DFT results

Q: What does r²SCAN give for MgHfCo2 (Fm-3m)?
A: The hafnium 5d density of states at the Fermi energy per eV per hafnium atom is 0.40 and the cobalt 3d density of states at the Fermi energy per eV per cobalt atom is 0.27.

Task: estimate the r²SCAN result for Zr2TiNi2Pd2As4 (Pm).
Answer: zirconium 4d density of states at the Fermi energy per eV per zirconium atom 0.24, titanium 3d density of states at the Fermi energy per eV per titanium atom 0.43, nickel 3d density of states at the Fermi energy per eV per nickel atom 0.19, palladium 4d density of states at the Fermi energy per eV per palladium atom 0.081, arsenic 4s density of states at the Fermi energy per eV per arsenic atom 0.005 and arsenic 4p density of states at the Fermi energy per eV per arsenic atom 0.072

Task: estimate the r²SCAN result for ScAg7Zn5 (Imm2).
Answer: scandium 3d density of states at the Fermi energy per eV per scandium atom 1.59, silver 4d density of states at the Fermi energy per eV per silver atom 0.046 and zinc 3d density of states at the Fermi energy per eV per zinc atom 0.007

Task: estimate the r²SCAN result for Ni5Ga2Si (I4/mmm).
Answer: nickel 3d density of states at the Fermi energy per eV per nickel atom 0.46, gallium 4s density of states at the Fermi energy per eV per gallium atom 0.026, gallium 4p density of states at the Fermi energy per eV per gallium atom 0.22 and silicon 3p density of states at the Fermi energy per eV per silicon atom 0.24

Task: estimate the r²SCAN result for ScMgRh4Ga2 (P4/mmm).
Answer: scandium 3d density of states at the Fermi energy per eV per scandium atom 0.18, rhodium 4d density of states at the Fermi energy per eV per rhodium atom 0.26, gallium 4s density of states at the Fermi energy per eV per gallium atom 0.032 and gallium 4p density of states at the Fermi energy per eV per gallium atom 0.14

Task: estimate the r²SCAN result for Sr6In3Al (P21/m).
Answer: strontium 4d density of states at the Fermi energy per eV per strontium atom 0.24, indium 5s density of states at the Fermi energy per eV per indium atom 0.014, indium 5p density of states at the Fermi energy per eV per indium atom 0.23 and aluminum 3p density of states at the Fermi energy per eV per aluminum atom 0.64

Task: estimate the r²SCAN result for VNiPt2 (Pmmn).
Answer: vanadium 3d density of states at the Fermi energy per eV per vanadium atom 0.86, nickel 3d density of states at the Fermi energy per eV per nickel atom 0.77 and platinum 5d density of states at the Fermi energy per eV per platinum atom 0.28

Q: What does r²SCAN give for Ir5ZnGa4 (P4/mmm)?
A: The iridium 5d density of states at the Fermi energy per eV per iridium atom is 0.19, the zinc 3d density of states at the Fermi energy per eV per zinc atom is 0.011, the gallium 4s density of states at the Fermi energy per eV per gallium atom is 0.029 and the gallium 4p density of states at the Fermi energy per eV per gallium atom is 0.051.

Task: estimate the r²SCAN result for Sc4Pt2AgAu (R-3m).
Answer: scandium 3d density of states at the Fermi energy per eV per scandium atom 0.74, platinum 5d density of states at the Fermi energy per eV per platinum atom 0.22, silver 4d density of states at the Fermi energy per eV per silver atom 0.071 and gold 5d density of states at the Fermi energy per eV per gold atom 0.13

Q: What does r²SCAN give for Ti6Ni5Pt (P-1)?
A: The titanium 3d density of states at the Fermi energy per eV per titanium atom is 0.87, the nickel 3d density of states at the Fermi energy per eV per nickel atom is 0.47 and the platinum 5d density of states at the Fermi energy per eV per platinum atom is 0.20.

Task: estimate the r²SCAN result for YRu2B2 (Fddd).
Answer: yttrium 4d density of states at the Fermi energy per eV per yttrium atom 0.18, ruthenium 4d density of states at the Fermi energy per eV per ruthenium atom 0.42 and boron 2p density of states at the Fermi energy per eV per boron atom 0.094

Task: estimate the r²SCAN result for Hf6CoAl2 (P-62m).
Answer: hafnium 5d density of states at the Fermi energy per eV per hafnium atom 1.11, cobalt 3d density of states at the Fermi energy per eV per cobalt atom 0.70 and aluminum 3p density of states at the Fermi energy per eV per aluminum atom 0.30